## Co₂Cs₃O₅ (Pm, No. 6)
r2SCAN+U results
crystal density: 4.59 g/cm3
energy above the convex hull of competing phases: 28 meV/atom

## CaTiO3 (R3c)
r2SCAN+U results
crystal density: 3.98 g/cm3
energy above the convex hull of competing phases: 12 meV/atom
measured: CaTiO3 (orthorhombic phase II, Pnma): density = 4.1 g/cm³ (298 K)